Calculated properties

- Cs2AgAuCl6 (space group C2/c, no. 15): r2SCAN+rVV10 unit cell volume 1168 Å³, number of formula units Z 4
- CsLaRu4As4 (space group P4/mmm, no. 123): PBE conventional cell volume 222.9 Å³, number of atoms in the cell 10, volume per atom 22.29 Å³
- Hf2ZrTiO8 (space group P-4m2, no. 115): LDA unit cell volume 156.1 Å³, number of formula units Z 1
- PtCuS2 (space group Pmna, no. 53): r2SCAN volume of the unit cell (Z = 2) 146.2 Å³
- Al2PAs (space group R3m): PBEsol volume of the unit cell (hexagonal axes) 259.5 Å³, number of atoms in the cell 12
- Tb4FeGa12 (space group Im-3m): r2SCAN volume of the conventional unit cell 625.6 Å³, number of atoms in the cell 34
- Mg6ZnSe7 (space group R-3m): PBE unit cell volume (hexagonal axes, 42 atoms) 868.5 Å³, volume per atom 20.68 Å³
- HfNbCSi (space group P-3m1, no. 164): SOGGA unit cell volume (8 atoms) 114.1 Å³
- PtNi7B4 (space group Cmm2, no. 35): PET-OMat-S (machine-learned potential) cell volume (Z = 2) 222.0 Å³
- Li2MgBr4 (space group Cmmm, no. 65): vdW-DF3-opt1 cell volume V (Z = 2) 318.1 Å³, volume per atom 22.72 Å³
- LaNiPd3In (space group R3m, no. 160): PBEsol conventional cell volume (hexagonal axes, Z = 3) 314.4 Å³
- PdTa2S4Se2 (space group C2/m, no. 12): r2SCAN+D3(BJ) unit cell volume (18 atoms) 364.1 Å³
- Ta3TiCu3 (space group P-6m2, no. 187): PBEsol cell volume V (Z = 1) 103.3 Å³
- CsCl-type CoSi (space group Pm-3m, no. 221): SCAN volume of the conventional unit cell 20.85 Å³, number of formula units Z 1
- Hf4In (space group Immm, no. 71): r2SCAN unit cell volume 221.8 Å³, number of formula units Z 2
- h-ScN: LDA unit cell volume 50.96 Å³, number of atoms in the cell 4
- TaHfN (space group P4/nmm, no. 129): r2SCAN unit cell volume (6 atoms) 86.62 Å³
- TiNbS4 (space group Cmmm, no. 65): SevenNet-l3i5 (machine-learned potential) volume of the conventional unit cell 243.6 Å³, number of formula units Z 2
- Ni4GeSi3 (space group Pm, no. 6): LDA cell volume 94.87 Å³, number of formula units Z 1
- MnCoFe6 (space group R-3m, no. 166): PBEsol volume of the conventional unit cell (hexagonal axes, 24 atoms) 260.3 Å³
- YWO4 (space group I41/a, no. 88): PET-MAD-S 1.6 (machine-learned potential) unit-cell volume 301.3 Å³, number of formula units Z 4
- In5AlN6 (space group P31m, no. 157): HSE06 unit cell volume (12 atoms) 173.6 Å³
- Mn5Fe (space group P-62m, no. 189): PET-OMat-S (machine-learned potential) volume of the unit cell (6 atoms) 63.96 Å³, volume per atom 10.66 Å³
- Sr2Ni3 (space group Immm, no. 71): PET-OMat-S (machine-learned potential) volume of the unit cell 205.3 Å³, number of formula units Z 2
- Sr2PtZnN (space group P21/m, no. 11): r2SCAN cell volume (10 atoms) 221.8 Å³, volume per atom 22.18 Å³
- fcc Au: PBEsol cell volume 67.87 Å³, number of atoms in the cell 4
- B11 TiAg (space group P4/nmm, no. 129): LDA unit cell volume (Z = 2) 64.26 Å³
- Cs2PdSe8 (space group I41/acd): r2SCAN conventional cell volume 3066 Å³, number of atoms in the cell 88
- WO2 (space group I41/amd, no. 141): LDA volume of the conventional unit cell (Z = 4) 124.8 Å³
- YSc4InN6 (space group P3m1): PBEsol unit-cell volume 142.7 Å³, number of atoms in the cell 12
- La2NI2F (space group Ibam, no. 72): r2SCAN+rVV10 volume of the unit cell (24 atoms) 642.5 Å³
- LiHg33Ga3Se36 (space group P31m, no. 157): r2SCAN+rVV10 unit cell volume (Z = 1) 2086 Å³, volume per atom 28.58 Å³